DFT results

| crystal | symmetry | functional | result |
|---|---|---|---|
| MgCdSi2SbP3 | P1, #1 | PET-OMat-S (machine-learned potential) | cell volume 187.8 Å³; number of atoms in the cell 8 |
| Sc-Cr-In-Ga compound Sc2Cr4InGa | R-3m, #166 | r2SCAN+rVV10 | cell volume (hexagonal axes) 410.4 Å³; number of formula units Z 3; volume per atom 17.10 Å³ |